With r2SCAN + SOC, we obtain for electron carriers in LuSBr (space group No. 59) a Seebeck coefficient (1e+18 cm⁻³ doping, 600 K) of -673 uV/K, a Seebeck coefficient (1e+19 cm⁻³ doping, 600 K) of -477 uV/K, a Seebeck coefficient (1e+20 cm⁻³ doping, 600 K) of -292 uV/K and a Seebeck coefficient (1e+21 cm⁻³ doping, 600 K) of -142 uV/K.
Calculations on p-type carriers in tetragonal zinc orthotitanate with HSE06 + SOC yield a Seebeck coefficient (1e+18 cm⁻³ doping, 600 K) of 789 uV/K, a Seebeck coefficient (1e+19 cm⁻³ doping, 600 K) of 591 uV/K, a Seebeck coefficient (1e+20 cm⁻³ doping, 600 K) of 393 uV/K and a Seebeck coefficient (1e+21 cm⁻³ doping, 600 K) of 198 uV/K.
Calculations on p-type carriers in Li(H2SeO3)(HSeO3) (lithium trihydrogen selenite) (space group No. 7) with r2SCAN + SOC yield a Seebeck coefficient (1e+18 cm⁻³ doping, 600 K) of 735 uV/K, a Seebeck coefficient (1e+19 cm⁻³ doping, 600 K) of 537 uV/K, a Seebeck coefficient (1e+20 cm⁻³ doping, 600 K) of 340 uV/K and a Seebeck coefficient (1e+21 cm⁻³ doping, 600 K) of 153 uV/K.
With HSE06 + SOC, we obtain for electron carriers in CaNb2F12 (space group No. 5) (remark: The electrons are so heavy that they may hop rather than move in bands, which the calculation assumes) a Seebeck coefficient (1e+18 cm⁻³ doping, 600 K) of -852 uV/K, a Seebeck coefficient (1e+19 cm⁻³ doping, 600 K) of -653 uV/K, a Seebeck coefficient (1e+20 cm⁻³ doping, 600 K) of -455 uV/K and a Seebeck coefficient (1e+21 cm⁻³ doping, 600 K) of -257 uV/K.
Calculations on holes in LiAlMo2O8 (space group P-1) with r2SCAN + SOC (remark: The holes are so heavy that they may hop rather than move in bands, which the calculation assumes) yield a Seebeck coefficient (1e+18 cm⁻³ doping, 600 K) of 860 uV/K, a Seebeck coefficient (1e+19 cm⁻³ doping, 600 K) of 662 uV/K, a Seebeck coefficient (1e+20 cm⁻³ doping, 600 K) of 463 uV/K and a Seebeck coefficient (1e+21 cm⁻³ doping, 600 K) of 266 uV/K.
With HSE06 + SOC, we obtain for electron carriers in Ga2Se2S (space group No. 9) a Seebeck coefficient (1e+18 cm⁻³ doping, 600 K) of -391 uV/K, a Seebeck coefficient (1e+19 cm⁻³ doping, 600 K) of -203 uV/K and a Seebeck coefficient (1e+20 cm⁻³ doping, 600 K) of -70 uV/K.
Calculations on p-type carriers in BaZn3ScGaO7 (space group No. 186) with r2SCAN + SOC yield a Seebeck coefficient (1e+18 cm⁻³ doping, 600 K) of 814 uV/K, a Seebeck coefficient (1e+19 cm⁻³ doping, 600 K) of 615 uV/K, a Seebeck coefficient (1e+20 cm⁻³ doping, 600 K) of 417 uV/K and a Seebeck coefficient (1e+21 cm⁻³ doping, 600 K) of 219 uV/K.
Calculations on p-type carriers in LiCdBO3 (lithium cadmium borate) (space group No. 2) with HSE06 + SOC yield a Seebeck coefficient (1e+18 cm⁻³ doping, 600 K) of 822 uV/K, a Seebeck coefficient (1e+19 cm⁻³ doping, 600 K) of 623 uV/K, a Seebeck coefficient (1e+20 cm⁻³ doping, 600 K) of 425 uV/K and a Seebeck coefficient (1e+21 cm⁻³ doping, 600 K) of 225 uV/K.